First-principles data

## orthorhombic MgBeBr₄ (Cmcm)
rev-vdW-DF2 results
unit cell volume: 600.5 Å³
number of formula units Z: 4

## orthorhombic Ca₄IrSn₈ (Pmm2)
r2SCAN results
unit cell volume: 347.8 Å³
number of formula units Z: 1
volume per atom: 26.75 Å³